Calculated properties

B2 RuSc; PBEsol; mean linear thermal expansion coefficient at 300 K: 8.961 10⁻⁶/K; mean Grüneisen parameter at 300 K: 1.688; heat capacity at constant pressure at 300 K: 48.56 J/(mol K); entropy at 298.15 K: 63.58 J/(mol K)
A15 Mo3Ge (space group Pm-3n); PBEsol; mean linear thermal expansion coefficient at 300 K: 6.329 10⁻⁶/K; mean Grüneisen parameter at 300 K: 1.868; heat capacity at constant pressure at 300 K: 94.56 J/(mol K); entropy at 298.15 K: 114.04 J/(mol K)